Ta3ZrN4 in P-6m2; r2SCAN meta-GGA; e-ph resistivity at 300 K (I ∥ ab): 20.86 uOhm cm; phonon-limited resistivity along the c axis at 300 K: 121.2 uOhm cm; EPC constant λ: 0.333; mean free path le of conduction electrons at 300 K: 12.71 nm
RuPt3 in I4/mmm, with the lattice vectors of RuIr3; DFT (PBEsol); e-ph resistivity at 300 K (I ∥ ab): 6.289 uOhm cm; phonon-limited resistivity along the c axis at 300 K: 12.07 uOhm cm; EPC constant λ: 0.288; mean free path le of conduction electrons at 300 K: 8.214 nm
Mo4ZnSiC2 in P-6m2, with the lattice vectors of Mo4ZnGaC2; DFT (PBEsol); e-ph resistivity at 300 K (I ∥ ab): 26.33 uOhm cm; phonon-limited resistivity along the c axis at 300 K: 172.2 uOhm cm; EPC constant λ: 0.763; mean free path le of conduction electrons at 300 K: 3.425 nm
WNi3 in P63/mmc; r2SCAN meta-GGA; e-ph resistivity at 300 K (I ∥ ab): 31.68 uOhm cm; phonon-limited resistivity along the c axis at 300 K: 83.22 uOhm cm; EPC constant λ: 0.430; mean free path le of conduction electrons at 300 K: 4.512 nm